DFT (r2SCAN) gives Y2IrAl3 (P63/mmc) a computed fundamental gap including spin–orbit effects of 0.00 eV.
MACE-MPA-0 (machine-learned potential) predicts that BaSrMnTeO6 (F-43m) (remark: not the ground state) has a Debye temperature from elastic constants of 437.2 K.
DFT (r2SCAN) predicts that Bi_{Ta} in cubic Laves phase TaCr2 (substituted fraction x = 1/8) has a unit-cell edge length a of 6.904 Å, an average distance from the dopant site to its 16 nearest neighbors of 2.908 Å and a relative variation of the volume per atom of 0.947 %.
PET-MAD-S 1.6 (machine-learned potential) gives Ge3C (P-6m2) a lowest zone-center optical phonon frequency (negative if imaginary) of 51.79 cm-1.
DFT (PBEsol) gives a CaRuNiGa2(100) slab (I-4m2) (t_film = 6.2 Å) a density of states N(E) averaged over approximately EF ± 0.2 eV of 0.606 states/eV per atom.
DFT (r2SCAN) gives KAg3CdC6N6 (P312) (+1% biaxial strain parallel to (0001)) an out-of-plane strain ε⊥ for the (0001) orientation of -0.601 %.
Meep, on r2SCAN+rVV10 gives HgPd2Te3 (P-3m1) an extinction ratio of the wire grid at 193 nm of 15.6 dB and a wire-grid polarizer transmittance at 193 nm of 26 %.
DFT (r2SCAN) gives dilute substitutional vanadium on the Mn site in Mn23C6 (Fm-3m) (remark: with a chemical potential of -0.07 eV for the replaced atom) a solution enthalpy referenced to the pure solute element of -0.63 eV.
DFT (r2SCAN) gives the (101) surface of ZrWMo (Imma) (ending in Zr over Mo) a workfunction of 3.4 eV.
r2SCAN+rVV10 gives C7H7IO (Pca21) an EFG Vzz (O) of 17.2 ×10²¹ V/m², an O quadrupolar asymmetry parameter ηQ of 0.73, a magnitude of e²qQ/h at the O site of 10.6 MHz, a highest NQR transition frequency for O of 2.94 MHz, an EFG Vzz (I) of 109 ×10²¹ V/m² and an I quadrupolar asymmetry parameter ηQ of 0.06.
DFT (r2SCAN) gives Sr3Zn3Ga8 (C2/m) a (ρλ)_max (worst transport axis) of 23.4 ×10⁻¹⁶ Ω m².
r2SCAN+rVV10 predicts that In4Bi (Cmce) has a DOS at the Fermi level of 0.44 per eV per atom.
r2SCAN+U predicts that Zn2MnSbO6 (P1) (at 600 K) has a frequency at which the normalised accumulated lattice thermal conductivity for 100 nm crystallites reaches 50% of 72 cm-1 and a frequency at which the normalised accumulated lattice thermal conductivity for 100 nm crystallites reaches 90% of 258 cm-1.
DFT (r2SCAN) gives BaEuAg2 (Pmn21) a DOS at the Fermi level of 0.65 per eV per atom.
hybrid DFT (HSE06) predicts that PbCdSn2TeSe3 (Pmmm) (remark: doubtful) has a density of states N(E) averaged over approximately EF ± 0.4 eV of 0.078 states/eV per atom.
DFT (r2SCAN) gives Laves phase Ti2Ni3Si a max. atomic moment of 0.57 μ_B, a net magnetization of 0.26 T, a Fermi-level spin polarization magnitude of 42 % and a lowest energy among non-FM spin configurations, referenced to FM of 5 meV per magnetic atom.
r2SCAN+U gives quadruple perovskite TmCu3Mn4O12 (Im-3) a free-carrier plasma energy without interband screening of 2.06 eV, an absorptance averaged over the solar spectrum in the opaque limit of 75 %, a luminous transmittance of a 10 nm thick film of 66 % and an average imaginary part of the interband relative permittivity (800–2500 nm) of 1.9.
DFT (r2SCAN) gives LaAgIn (P-62m) a DOS at the Fermi level of 0.57 per eV per atom.
vdW-DF2 predicts that TiNb5Ge3 (R3) (remark: doubtful: it includes the strain energy of another functional's geometry) has an enthalpy of formation of 0.1 eV/atom.
DFT (r2SCAN) predicts that NaBS2 (R-3c) has a nearest-neighbour bond length d(B–S) of 1.77 Å and a nearest-neighbour bond length d(Na–S) of 2.95 Å.
r2SCAN+rVV10 gives the P4/nmm BaHCl(001)/Fd-3m Si(100) interface an interface separation energy of 0.437 J m-2, a shortest film–substrate distance of 2.38 Å and an interfacial dipole of -0.856 eV.
DFT (r2SCAN) gives LuYO2(O2) (Cm) (T = 600 K) a cubic-to-harmonic force ratio in percent at classical thermal displacements of 25, a percent of heat-carrying phonon scattering due to four-phonon processes of 6 and a percentage of κ_lat carried by phonon coherences of 4.
hybrid DFT (HSE06) gives SrIn2PbCl6 (R3) (remark: without LO-TO splitting) a highest-frequency Γ mode without LO–TO splitting of 230 cm-1.
DFT (r2SCAN) predicts that SrPt3Rh4O12 (Im-3) has a net magnetization of 0.090 T and a degree of spin polarisation at the Fermi energy of 8 %.
DFT (r2SCAN) predicts that Ti3NiIr2Ga2Al (Amm2) has a modulus of rigidity of 95.9 GPa, an E-modulus of 246 GPa, a Poisson's ratio (μ) of 0.28, a ρ_calc of 9.53 g/cc, an inverse volume compressibility of 186 GPa and an AU of 0.06.
DFT (r2SCAN) gives Zn3WN4 (I-42m) a u_rms,∥c(Zn, 298 K) of 0.081 Å, a root mean square atomic displacement (Zn, ⊥ c, 298 K) of 0.078 Å, a u_rms,∥c(W, 298 K) of 0.059 Å, a root mean square atomic displacement (W, ⊥ c, 298 K) of 0.055 Å, a u_rms,∥c(N, 298 K) of 0.076 Å and a root mean square atomic displacement (N, ⊥ c, 298 K) of 0.073 Å.
r2SCAN+rVV10 gives InSbS3 (Pnma) (T = 300 K) a phonon thermal conductivity (κph) of 1.4 W/(m·K), a monoisotopic lattice thermal conductivity of 1.4 W/(m·K), a lattice thermal conductivity κL for 100 nm grains of 1.2 W/(m·K), a lattice thermal diffusivity of 0.87 mm²/s, a CV of 1.62 MJ/(m³ K) and a specific-heat-weighted anharmonic phonon linewidth in percent of frequency of 4.3.
r2SCAN+rVV10 with HSE06 band edges gives a film of Fm-3m MgO(100) on I4/mmm Bi2O2Te(103) an Ev(film) - Ev(substrate) of -1.99 eV.
DFT (r2SCAN) predicts that V2Ni5Pt2 (P-1) has a total DOS at the Fermi energy calculated with SOC of 0.92 per eV per atom and a SOC-corrected cohesive energy of 4.96 eV/atom.
DFT (r2SCAN) predicts that HfNbMn4 (F-43m) has an average volume of hafnium atoms by Bader partitioning of 15.2 Å3, an average volume of niobium atoms by Bader partitioning of 17.8 Å3 and an average volume of manganese atoms by Bader partitioning of 15.0 Å3.
DFT (r2SCAN) predicts that NaMg2V3O10 (P-1) has an average volume of sodium atoms by Bader partitioning of 9.2 Å3, an average volume of magnesium atoms by Bader partitioning of 4.7 Å3, an average volume of vanadium atoms by Bader partitioning of 7.4 Å3 and an average volume of oxygen atoms by Bader partitioning of 15.9 Å3.
DFT (r2SCAN) predicts that SrAsH (P21/m) (+0.8% biaxial strain in the (010) plane) has a lowest zone-center optical phonon frequency (negative if imaginary) of 63.08 cm-1.